Calculated properties

1. Tl2In2Se3 (C2/m): r2SCAN+rVV10 volume 31 Å³ per atom
2. FeSrK2O4 (I-4): r2SCAN+U electron density of states mass 12 m_e, effective density of conduction states at 300 K 1e+21 per cm³, distance to the next conduction band of its spin 0.00 eV, hole mass 11 m_e, hole density of states mass 16 m_e, effective density of valence states at 300 K 1.7e+21 per cm³
3. SnPd2Te (P-6m2), 119Sn Mössbauer spectrum: r²SCAN isomer shift against CaSnO3 or SnO2 (Sn) 2.08 mm/s, quadrupole splitting (Sn) -1.01 mm/s, field gradient Vzz (Sn) 12.1 ×10²¹ V/m², field gradient's asymmetry (Sn) 0.00
4. Li3Ce3NpS8 (R-3m): HSE theoretical least direct gap 2.60 eV
5. ScY3O6 (Cmc21), conduction electrons: r2SCAN+SOC Seebeck coefficient at 900 K (doping 1e+18 per cm³) -770 μV/K, Seebeck coefficient at 900 K (doping 1e+19 per cm³) -572 μV/K, Seebeck coefficient at 900 K (doping 1e+20 per cm³) -374 μV/K, Seebeck coefficient at 900 K (doping 1e+21 per cm³) -174 μV/K
6. CrSb3Se6S2 (C2/m): HSE largest spin moment on one atom 2.973 μB
7. lithium triniobate (LiNb3O8) (Cmcm), Nb self-interstitial: HSE transition level above valence band (+5/+4) 2.85 eV, transition level below conduction band (+5/+4) 1.30 eV, transition level above valence band (+4/+3) 3.48 eV, transition level below conduction band (+4/+3) 0.67 eV, transition level above valence band (+3/+2) 3.86 eV, transition level below conduction band (+3/+2) 0.29 eV
8. PmAlH6 (R-3m): r2SCAN shifted to the HSE06 gap (remark: 4f levels left out) onset of direct absorption at 1 per μm 3.77 eV, theoretical onset above band gap 0.74 eV, onset of direct absorption at 10 per μm 4.00 eV, direct absorption at 589 nm 0.00 per μm, efficiency of an ideal solar cell 0.5 μm thick by direct absorption 0.3 %
9. ordered CaCd0.5Zn0.5SeS (C2): r²SCAN (remark: without LO-TO splitting) highest zone-center phonon 283 cm⁻¹
10. VLaS3 (Pnma): r²SCAN bulk over shear modulus 1.70, longitudinal sound speed 5.80 km/s, transverse sound speed 3.33 km/s, mean sound speed 3.70 km/s, Debye temperature 406 K, minimum lattice thermal conductivity 0.94 W/(m K)
11. E-type gadolinium pyrosilicate (Pnma): an estimate of Ce³⁺'s light (r2SCAN+U ΔSCF and a learned potential's force constants, scaled to measurement) estimated energy of Ce³⁺'s 5d-4f emission 3.45 eV
12. Sn2HfSe6 (R-3), (0001) biaxial strain, ε = -2%: r2SCAN+D3(BJ) volume 26 Å³ per atom